First-principles data

Task: estimate the DFT (r2SCAN) result for a Cu$_4$Ti$_3$O$_8$(12-1) slab [P2/m, no. 10].
Answer: surface energy 0.64 J/m²